Calculated properties

## Rb2SnO2 [P212121]
DFT (r2SCAN) results
energy offset between the first and second valence bands: 0.07 eV

## Ba3Al2N4 [C2/c]
DFT (r2SCAN) results
energy offset between the first and second valence bands: 0.01 eV

## C10H18O3 [P-1]
r2SCAN+rVV10 results
energy offset between the first and second valence bands: 0.00 eV

## CaYCuS3 [Pnma]
DFT (r2SCAN) results
energy offset between the first and second valence bands: 0.00 eV

## Sr4Hf3TiO12 [P-1]
DFT (r2SCAN) results
energy offset between the first and second valence bands: 0.01 eV

## calcium gallogermanate [C2]
DFT (r2SCAN) results
energy offset between the first and second valence bands: 0.09 eV

## RbK5O2Cl2 [Amm2]
r2SCAN+rVV10 results
energy offset between the first and second valence bands: 0.00 eV

## WO2(TeO3) [Cc]
DFT (r2SCAN) results
energy offset between the first and second valence bands: 0.15 eV

## NaInSn2Br6 [P1]
r2SCAN+rVV10 results
energy offset between the first and second valence bands: 0.09 eV

## CsMgP [P4/nmm]
r2SCAN+rVV10 results
energy offset between the first and second valence bands: 0.00 eV

## La2GeBr2 [P-3m1]
r2SCAN+rVV10 results
energy offset between the first and second valence bands: 0.00 eV

## Tl2HCl3 [P-1]
r2SCAN+rVV10 results
energy offset between the first and second valence bands: 0.02 eV

## Mg2TeS [P3m1]
r2SCAN+rVV10 results
energy offset between the first and second valence bands: 0.00 eV

## C3H6N10O [P21/c]
r2SCAN+rVV10 results
energy offset between the first and second valence bands: 0.00 eV

## Rb2BeGeO4 [Fddd]
DFT (r2SCAN) results
energy offset between the first and second valence bands: 0.00 eV

## CaCuSF [P4/nmm]
DFT (r2SCAN) results
energy offset between the first and second valence bands: 0.00 eV

## K3PaTe4 [Cmmm]
r2SCAN+rVV10 results
energy offset between the first and second valence bands: 0.15 eV

## NaHgReO4 [Cmcm]
r2SCAN+rVV10 results
energy offset between the first and second valence bands: 0.39 eV

## Ba2GeBr6 [P21/c]
r2SCAN+rVV10 results
energy offset between the first and second valence bands: 0.22 eV

## BaPdTeO6 [P312]
DFT (r2SCAN) results
energy offset between the first and second valence bands: 0.21 eV

## Rb3Sr2CaCl9 [P-3m1]
r2SCAN+rVV10 results
energy offset between the first and second valence bands: 0.00 eV

## BaLaCuO3 [Cmcm]
DFT (r2SCAN) results
energy offset between the first and second valence bands: 0.00 eV

## LaAgTe2 [Amm2]
r2SCAN+rVV10 results
energy offset between the first and second valence bands: 0.25 eV

## AlSn4Se6 [P1]
r2SCAN+rVV10 results
energy offset between the first and second valence bands: 0.59 eV